triclinic yttrium vanadium selenide YVSe₄ [P1̄] | r2SCAN+rVV10 | mean phonon frequency (Y): 135 cm-1 | mean phonon frequency (V): 309 cm-1 | mean phonon frequency (Se): 135 cm-1
hexagonal YO₃H₃ | DFT-r2SCAN | mean phonon frequency (Y): 182 cm-1 | mean phonon frequency (O): 394 cm-1 | mean phonon frequency (H): 1614 cm-1
trigonal strontium aluminum germanide SrAl₂Ge₂ [P3̄m1] | DFT-r2SCAN | mean phonon frequency: 188 cm-1 | Debye temperature of the mean phonon frequency: 361 K | widest phonon gap: 44 cm-1 | zero point energy: 35.0 meV/atom | isochoric specific heat at 298 K: 0.402 J/(g K)
tetragonal zinc manganese iron oxide Zn₃MnFe₈O₁₆ [P4̄m2] | r2SCAN+U | mean phonon frequency (Zn): 183 cm-1 | mean phonon frequency (Mn): 215 cm-1 | mean phonon frequency (Fe): 247 cm-1 | mean phonon frequency (O): 440 cm-1
Bi4VTe7 [P-3m1] | r2SCAN+rVV10 | mean phonon frequency (Bi): 70 cm-1 | mean phonon frequency (V): 161 cm-1 | mean phonon frequency (Te): 93 cm-1
K4Na2SbAs [P-6m2] | r2SCAN+rVV10 | mean phonon frequency (K): 101 cm-1 | mean phonon frequency (Na): 137 cm-1 | mean phonon frequency (Sb): 80 cm-1 | mean phonon frequency (As): 92 cm-1
monoclinic barium ruthenium chloride BaRuCl₆ [C2/c] | r2SCAN+rVV10 | mean phonon frequency (Ba): 81 cm-1 | mean phonon frequency (Ru): 192 cm-1 | mean phonon frequency (Cl): 184 cm-1
rhombohedral barium strontium rhodium oxide Ba₃SrRhO₆ [R3̄c] | DFT-r2SCAN | mean phonon frequency (Ba): 103 cm-1 | mean phonon frequency (Sr): 159 cm-1 | mean phonon frequency (Rh): 237 cm-1 | mean phonon frequency (O): 341 cm-1
rhombohedral nickel chromium sulfide NiCr₃S₆ [R3̄] | DFT-r2SCAN | mean phonon frequency (Ni): 131 cm-1 | mean phonon frequency (Cr): 209 cm-1 | mean phonon frequency (S): 258 cm-1
cubic ruthenium titanium silicide Ru₂TiSi [Fm3̄m] | DFT-r2SCAN | mean phonon frequency: 247 cm-1 | Debye temperature of the mean phonon frequency: 473 K | widest phonon gap: 0 cm-1 | zero point energy: 45.9 meV/atom | isochoric specific heat at 298 K: 0.317 J/(g K)
melilite-type MnSr₂Ge₂O₇ | r2SCAN+U | mean phonon frequency (Sr): 119 cm-1 | mean phonon frequency (Mn): 208 cm-1 | mean phonon frequency (Ge): 294 cm-1 | mean phonon frequency (O): 430 cm-1
orthorhombic silver titanium tin sulfide Ag₂TiSnS₄ [Pmn2₁] | DFT-r2SCAN | mean phonon frequency (Ag): 64 cm-1 | mean phonon frequency (Ti): 265 cm-1 | mean phonon frequency (Sn): 82 cm-1 | mean phonon frequency (S): 217 cm-1